| formula | space group | functional | result |
|---|---|---|---|
| Co3RhAs4 | Pm | r2SCAN | maximum ρλ over the transport axes 38.4 ×10⁻¹⁶ Ω m²; degree of spin polarization of the current 22 % |
| ZrPtSi3 | P2/m | r2SCAN | maximum ρλ over the transport axes 46.1 ×10⁻¹⁶ Ω m² |
| LaSc2Te4 | Cmcm | r2SCAN+rVV10 | maximum ρλ over the transport axes 71.9 ×10⁻¹⁶ Ω m² |
| ScNbFe2 | P4/mmm | r2SCAN | maximum ρλ over the transport axes 32.9 ×10⁻¹⁶ Ω m² |
| SrY5In6 | Immm | r2SCAN | maximum ρλ over the transport axes 24.5 ×10⁻¹⁶ Ω m² |
| CaMgNi | Pnma | r2SCAN | maximum ρλ over the transport axes 19.2 ×10⁻¹⁶ Ω m² |
| La2ScAl2 | P4/mbm | r2SCAN | maximum ρλ over the transport axes 23.2 ×10⁻¹⁶ Ω m² |
| Sc2Co3Ru | P63/mmc | r2SCAN | maximum ρλ over the transport axes 16.0 ×10⁻¹⁶ Ω m²; degree of spin polarization of the current 4 % |
| YMnPd6 | P4/mmm | r2SCAN | maximum ρλ over the transport axes 18.8 ×10⁻¹⁶ Ω m² |
| Nb3CrGa2C2 | P3m1 | r2SCAN | maximum ρλ over the transport axes 64.4 ×10⁻¹⁶ Ω m²; degree of spin polarization of the current 3 % |
| Sc5ZrSb6 | C2/m | r2SCAN+rVV10 | maximum ρλ over the transport axes 31.7 ×10⁻¹⁶ Ω m² |
| Pd5Cu2Au | Immm | r2SCAN | maximum ρλ over the transport axes 15.1 ×10⁻¹⁶ Ω m² |
| Cu4Au3Zn2 | P-1 | r2SCAN | maximum ρλ over the transport axes 9.93 ×10⁻¹⁶ Ω m² |
| Y2SbS | R-3m | r2SCAN+rVV10 | maximum ρλ over the transport axes 20.5 ×10⁻¹⁶ Ω m² |
| BaSr3Pt8 | R3m | r2SCAN | maximum ρλ over the transport axes 16.8 ×10⁻¹⁶ Ω m² |
| CrMn2Ni | P4/mmm | r2SCAN | maximum ρλ over the transport axes 16.9 ×10⁻¹⁶ Ω m²; degree of spin polarization of the current 50 % |
| Mn8N | P42/mnm | r2SCAN | maximum ρλ over the transport axes 18.3 ×10⁻¹⁶ Ω m² |
| Pd2Au3In | Fddd | r2SCAN | maximum ρλ over the transport axes 13.2 ×10⁻¹⁶ Ω m² |
| La2NiPt3Zn4 | P-4m2 | r2SCAN | maximum ρλ over the transport axes 20.9 ×10⁻¹⁶ Ω m² |
| CaLuNi2Al4 | Amm2 | r2SCAN | maximum ρλ over the transport axes 20.0 ×10⁻¹⁶ Ω m² |
| Mn2Au4Zn3 | C2/m | r2SCAN | maximum ρλ over the transport axes 17.1 ×10⁻¹⁶ Ω m² |
| Li3TiPt4 | I4/mmm | r2SCAN | maximum ρλ over the transport axes 15.5 ×10⁻¹⁶ Ω m² |
| CrRu6Ga5 | Cmmm | r2SCAN | maximum ρλ over the transport axes 12.1 ×10⁻¹⁶ Ω m²; degree of spin polarization of the current -22 % |
| Cu8In3Sn | P3m1 | r2SCAN | maximum ρλ over the transport axes 16.5 ×10⁻¹⁶ Ω m² |
| Sr2Au3Zn4Al | P-4m2 | r2SCAN | maximum ρλ over the transport axes 36.1 ×10⁻¹⁶ Ω m² |
| Sc3FeSi3 | C2/m | r2SCAN | maximum ρλ over the transport axes 82.5 ×10⁻¹⁶ Ω m² |
| La10Sn4O3 | I4/mmm | r2SCAN | maximum ρλ over the transport axes 48.4 ×10⁻¹⁶ Ω m² |
| NiPt | R-3m | r2SCAN | maximum ρλ over the transport axes 12.1 ×10⁻¹⁶ Ω m²; degree of spin polarization of the current 15 % |
| YMnC2 | Amm2 | r2SCAN | maximum ρλ over the transport axes 33.8 ×10⁻¹⁶ Ω m²; degree of spin polarization of the current -7 % |
| CoAl3 | Pnma | r2SCAN | maximum ρλ over the transport axes 33.8 ×10⁻¹⁶ Ω m² |
| Cu3Se4 | C2/m | r2SCAN | maximum ρλ over the transport axes 29.8 ×10⁻¹⁶ Ω m² |
| Rh3PtSi2 | Pmc21 | r2SCAN | maximum ρλ over the transport axes 22.1 ×10⁻¹⁶ Ω m² |